Task: estimate the BEEF-vdW result for B1 indium nitride.
Answer: conventional cell volume (8 atoms) 105.5 Å³ and volume per atom 13.19 Å³

Q: What does r2SCAN meta-GGA give for Mn$_4$As$_3$O [Pm]?
A: The conventional cell volume (Z = 1) is 132.1 Å³.

Task: estimate the PW91 result for TiHfPb$_2$O$_6$ [Amm2].
Answer: conventional cell volume 276.5 Å³ and number of formula units Z 2

Task: estimate the OFR2 result for Pb4PtS4Se [R-3m].
Answer: conventional cell volume (hexagonal axes, Z = 3) 714.3 Å³

Task: estimate the PET-OMat-S (machine-learned potential) result for Bi$_2$Pd$_2$ZrSr [R3m].
Answer: conventional cell volume (hexagonal axes) 473.6 Å³ and number of formula units Z 3

Task: estimate the HSE06 hybrid DFT result for SnPb$_2$Se$_3$ [C2/m].
Answer: conventional cell volume 687.6 Å³ and number of atoms in the cell 24

Task: estimate the optPBE-vdW result for RhMoV$_6$ [Cmmm].
Answer: conventional cell volume 219.8 Å³ and number of formula units Z 2

Q: What does r2SCAN meta-GGA give for Zr$_5$Hf$_3$N$_2$ [Ibam]?
A: The conventional cell volume is 751.2 Å³ and the number of formula units Z is 4.

Task: estimate the WC result for Ga$_3$PSb$_2$ [Imm2].
Answer: conventional cell volume (12 atoms) 307.3 Å³

Q: What does PBE+D3(BJ) give for As$_4$S$_3$Te$_3$ [P2/m]?
A: The conventional cell volume is 234.0 Å³, the number of formula units Z is 1 and the volume per atom is 23.40 Å³.

Q: What does DFT (PBE) give for PtCuCo [F-43m]?
A: The conventional cell volume (12 atoms) is 180.4 Å³.

Q: What does r2SCAN+rVV10 give for MgGeO2(OH)2 [Fdd2]?
A: The conventional cell volume (64 atoms) is 492.8 Å³.

Q: What does r2SCAN meta-GGA give for Zn$_2$Cd$_2$STe$_2$Se [Pm]?
A: The conventional cell volume is 222.0 Å³ and the number of formula units Z is 1.

Q: What does rev-vdW-DF2 give for hcp gadolinium?
A: The conventional cell volume is 63.24 Å³ and the number of atoms in the cell is 2.

Task: estimate the HSE06 hybrid DFT result for As2CuO4 [P4/ncc] (remark: not the ground state).
Answer: conventional cell volume (Z = 4) 373.7 Å³

Q: What does r2SCAN meta-GGA give for LuYN$_2$ [P-3m1]?
A: The conventional cell volume (Z = 3) is 168.4 Å³ and the volume per atom is 14.03 Å³.

Task: estimate the r2SCANh result for Zn20BeS20 [P1].
Answer: conventional cell volume 802.4 Å³, number of formula units Z 1 and volume per atom 19.57 Å³

Q: What does PET-MAD-S 1.6 (machine-learned potential) give for In$_2$V$_2$N [R-3m]?
A: The conventional cell volume (hexagonal axes) is 233.1 Å³ and the number of formula units Z is 3.

Task: estimate the r2SCAN meta-GGA result for SrIn5Al [P4/mmm].
Answer: conventional cell volume 187.6 Å³ and number of atoms in the cell 7

Q: What does DFT (PBEsol) give for W3TaSi5 [Cm]?
A: The conventional cell volume is 258.5 Å³ and the number of atoms in the cell is 18.

Q: What does r2SCAN meta-GGA give for ordered Ga$_{0.8}$Al$_{0.2}$P [I-4]?
A: The conventional cell volume is 406.4 Å³, the number of atoms in the cell is 20 and the volume per atom is 20.32 Å³.

Task: estimate the r2SCAN meta-GGA result for GeSi$_3$C$_3$Sn [Pmm2].
Answer: conventional cell volume (8 atoms) 111.4 Å³

Q: What does r2SCAN meta-GGA give for RePt2 [Immm]?
A: The conventional cell volume is 89.04 Å³ and the number of formula units Z is 2.

Q: What does r2SCAN+rVV10 give for (ClF$_2$)(AsF$_6$) (difluorochloronium hexafluoroarsenate) [C2/c]?
A: The conventional cell volume (40 atoms) is 552.4 Å³.